compound  symmetry  system  method  result  measured
Ca2Mg3Zn  R-3m  -  DFT-r2SCAN  a-axis lattice constant 6.064 angstrom; c-axis lattice parameter 14.63 angstrom  -
monoclinic BeP₂  C2/c  point defect Au_P (site 4 of 5), 1 in 32  DFT-HSE06  a-axis lattice constant 10.06 angstrom; unit-cell edge length b 10.07 angstrom; c-axis lattice parameter 7.894 angstrom; average distance from the dopant site to its 4 nearest neighbors 2.341 angstrom; volume change per atom 0.789 %  -
BaMg2S3  Immm  -  DFT-HSE06  a-axis lattice constant 4.092 angstrom; unit-cell edge length b 5.203 angstrom; c-axis lattice parameter 12.98 angstrom; theoretical density 3.390 g/cm3; mean nearest-neighbor separation 2.617 angstrom; mean separation ⟨d⟩ between sulfur and its 2 closest neighbors 2.489 angstrom  -
tetragonal Sc₂Pd₂Pb  P4/mbm  point defect Zn_Pb, 1 in 6  DFT-r2SCAN  a-axis lattice constant 7.601 angstrom; c-axis lattice parameter 3.330 angstrom; average distance from the dopant site to its 14 nearest neighbors 3.134 angstrom; volume change per atom -1.352 %  -
monoclinic NaLiH₂S₂  C2  point defect As_S, 1 in 8  DFT-r2SCAN  a-axis lattice constant 5.881 angstrom; unit-cell edge length b 5.836 angstrom; c-axis lattice parameter 6.668 angstrom; mean separation between the doped site and its nearest neighbour (NN) 1.536 angstrom; volume change per atom 3.606 %  -
trigonal Mg₂Al₂S₃Te₂  P3̄m1  -  HSE06+D3  a-axis lattice constant 3.929 angstrom; c-axis lattice parameter 16.12 angstrom; theoretical density 3.499 g/cm3; mean nearest-neighbor separation 2.419 angstrom; minimum distance from Te to its nearest neighbors 2.616 angstrom; distance from Te to its farthest first-shell neighbor 2.616 angstrom  -
tetragonal ScTi₂Co₃  P4/mmm  -  DFT-r2SCAN  a-axis lattice constant 3.024 angstrom; c-axis lattice parameter 9.220 angstrom  -
monoclinic Na₂MgIrO₄  P2/m  point defect F_O (6-fold site), 1 in 16  DFT-r2SCAN  a-axis lattice constant 5.255 angstrom; unit-cell edge length b 3.137 angstrom; c-axis lattice parameter 5.539 angstrom; average distance from the dopant site to its 6 nearest neighbors 2.282 angstrom; volume change per atom 0.355 %  -
monoclinic Zr₅Cu₂Al  C2/m  point defect Ga_Al, 1 in 4  DFT-r2SCAN  a-axis lattice constant 6.110 angstrom; unit-cell edge length b 6.110 angstrom; c-axis lattice parameter 8.697 angstrom; average distance from the dopant site to its 12 nearest neighbors 3.074 angstrom; volume change per atom -0.286 %  -
rock salt ThN  Fm3̄m  -  PBE0  a-axis lattice constant 5.145 angstrom  a = 5.158 Å (NaCl-type, 298 K, recommended average)
rhombohedral NiGaF₆  R3̄  -  DFT-r2SCAN  a-axis lattice constant 4.910 angstrom; c-axis lattice parameter 13.06 angstrom; theoretical density 4.427 g/cm3; mean nearest-neighbor separation 1.892 angstrom  -
MAX-phase Nb₂GaC  -  point defect Pb_Ga, 1 in 8  DFT-r2SCAN  a-axis lattice constant 3.155 angstrom; c-axis lattice parameter 13.64 angstrom; average distance from the dopant site to its 12 nearest neighbors 3.034 angstrom; volume change per atom 1.771 %  -
tetragonal LiYF₄  I4₁/a  -  PBE0  a-axis lattice constant 5.173 angstrom; c-axis lattice parameter 10.744 angstrom  a = 5.168 Å
K2Rh2SeS3  Cm  -  DFT-HSE06  a-axis lattice constant 15.51 angstrom; unit-cell edge length b 3.684 angstrom; c-axis lattice parameter 6.380 angstrom; theoretical density 4.587 g/cm3; mean nearest-neighbor separation 2.596 angstrom; angle β between the conventional lattice vectors a and c 114.2 °  -
tetragonal Fe₅GaIn₂  P4/mmm  at 15 GPa  DFT-r2SCAN  a-axis lattice constant 6.131 angstrom; c-axis lattice parameter 5.586 angstrom; theoretical density 9.152 g/cm3; mean nearest-neighbor separation 2.525 angstrom; minimum distance from Fe to its nearest neighbors 2.470 angstrom; distance from Fe to its farthest first-shell neighbor 3.065 angstrom  -
orthorhombic ZrNiSi₃  Cmmm  -  DFT-r2SCAN  a-axis lattice constant 3.891 angstrom; unit-cell edge length b 20.22 angstrom; c-axis lattice parameter 3.800 angstrom; theoretical density 5.203 g/cm3; mean nearest-neighbor separation 2.330 angstrom  -
Li2GaMnSe4  P2/m  no spin  DFT-PBEsol  a-axis lattice constant 6.386 angstrom; unit-cell edge length b 3.620 angstrom; c-axis lattice parameter 6.512 angstrom; theoretical density 5.283 g/cm3; mean nearest-neighbor separation 2.519 angstrom  -
tetragonal Mo₃B₂  P4/mbm  point defect Li_Mo (12-fold site), 1 in 18  DFT-r2SCAN  a-axis lattice constant 5.982 angstrom; c-axis lattice parameter 3.146 angstrom; average distance from the dopant site to its 12 nearest neighbors 2.594 angstrom; volume change per atom -1.313 %  -
spinel NiCr₂O₄  Fd3̄m  -  rev-vdW-DF2  a-axis lattice constant 8.264 angstrom  a = 8.305 Å (spinel)
zinc blende GaSb  -  point defect Ag_Ga, 12.5% Ag  DFT-r2SCAN  a-axis lattice constant 6.142 angstrom; average distance from the dopant site to its 4 nearest neighbors 2.673 angstrom; volume change per atom 0.507 %  -
orthorhombic Mg₂MoO₅  Cmcm  at 10 GPa  DFT-r2SCAN  a-axis lattice constant 3.796 angstrom; unit-cell edge length b 9.613 angstrom; c-axis lattice parameter 9.679 angstrom; theoretical density 4.223 g/cm3; mean nearest-neighbor separation 1.899 angstrom; minimum distance from Mg to its nearest neighbors 1.947 angstrom  -
TiTaO4  Cmm2  Pt substituting for Ti (site 2 of 3), 1 in 6  DFT-r2SCAN  a-axis lattice constant 6.689 angstrom; unit-cell edge length b 6.672 angstrom; c-axis lattice parameter 9.195 angstrom; average distance from the dopant site to its 6 nearest neighbors 2.229 angstrom; volume change per atom 0.981 %  -
monoclinic Cs₂ScAlTe₄  C2  +1% biaxial strain in the (001) plane  DFT-r2SCAN  a-axis lattice constant 8.539 angstrom; unit-cell edge length b 13.76 angstrom; c-axis lattice parameter 6.613 angstrom; theoretical density 3.950 g/cm3; mean nearest-neighbor separation 3.001 angstrom; minimum distance from Te to its nearest neighbors 2.639 angstrom  -
Ti3Rh2In3  P-62m  Hf substituting for Ti, 1 in 9  DFT-r2SCAN  a-axis lattice constant 7.294 angstrom; c-axis lattice parameter 3.098 angstrom; average distance from the dopant site to its 12 nearest neighbors 2.957 angstrom; volume change per atom 1.399 %  -